First-principles data

| Formula | Symmetry | Method | Result |
|---|---|---|---|
| HfSn2O4 | P21/c, no. 14 | DFT-r2SCAN | volume of the conventional unit cell 239.7 Å³; number of atoms in the cell 14 |
| aluminum orthoniobate (AlNbO4) | Pnc2, no. 30 | AM05 | volume of the unit cell (12 atoms) 121.6 Å³ |
| tetragonal KO2 | I4/mmm | PET-OMat (a learned potential that was trained on PBE), at its own relaxed structure and not DFT's | unit cell volume 107.5 Å³; number of atoms in the cell 6 |
| EuIn2As2 | P63/mmc, no. 194 | DFT-PBE | volume of the unit cell 285.2 Å³; number of formula units Z 2 |
| C8H15Cl3HgN2 | Cc | r2SCAN+rVV10 | cell volume (Z = 4) 1266 Å³ |
| SiNH6F | R3m | vdW-DF3-opt1 | conventional cell volume (hexagonal axes, Z = 3) 269.6 Å³ |
| Li4CaMgSi2 | R3m | DFT-PBEsol | volume of the conventional unit cell (hexagonal axes) 438.3 Å³; number of formula units Z 3; volume per atom 18.26 Å³ |
| Y2Rh3Al9 | Cmcm, no. 63 | DFT-r2SCAN | unit cell volume (Z = 4) 926.8 Å³ |
| Nb2Pd3Cu | P4/mmm, no. 123 | DFT-r2SCAN | cell volume 91.02 Å³; number of atoms in the cell 6 |
| NbTa7 | P4/mmm | DFT-HSE06 | unit-cell volume (8 atoms) 144.6 Å³ |
| cubic perovskite SrNbO3 | Pm-3m, no. 221 | DFT-PBEsol | unit cell volume 64.92 Å³; number of atoms in the cell 5 |
| YNi3Zn9 | C2/m, no. 12 | DFT-r2SCAN | cell volume V (Z = 2) 365.0 Å³ |
| CsCl-type CaPd | Pm-3m | DFT-r2SCAN | unit-cell volume (Z = 1) 43.14 Å³ |
| La3Pt2Ge4 | C2/m, no. 12 | DFT-r2SCAN | volume of the unit cell 418.5 Å³; number of atoms in the cell 18; volume per atom 23.25 Å³ |
| Y3PtIn3Sn2 | P-62m, no. 189 | r2SCAN+D3(BJ)-ATM | cell volume (Z = 1) 216.6 Å³ |
| V2TcO6 | C2/m, no. 12 | DFT-r2SCAN | unit cell volume 368.3 Å³; number of formula units Z 4; volume per atom 10.23 Å³ |